Crystal; Symmetry; System; Functional; Remark; Result
Pt5NiAg4; P4/mmm; -; PBEsol+DMFT; -; electronic specific-heat coefficient γ 37.73 mJ/(mol K²)
CoPtNiSi3; Pmm2; -1.2% uniaxial strain along [100]; PBEsol+DMFT; -; electronic specific-heat coefficient γ 8.658 mJ/(mol K²)
Pt5As; C2/m; -; r2SCAN; -; "energy above the ground-state hull 74 meV atom⁻¹; cohesive energy 5.30 eV per atom; Fermi-level density of states 0.66 per eV per atom; unrenormalized Sommerfeld coefficient γ_0 9.42 mJ/(mol K²); ρ_calc 18.74 g/cm³; formation energy with SOC -0.056 eV per atom"
Ba2CaB2O6; R-3m; -; PBEsol; doubtful: the cell is unstable against strain in DFT; "mean coefficient of linear thermal expansion at T = 300 K 11.08 ppm/°C; Grüneisen coefficient at a temperature of 300 K 1.193; C_p(300 K) 196.9 J/(mol K); entropy S at T = 298.15 K 236.5 J/(mol K)"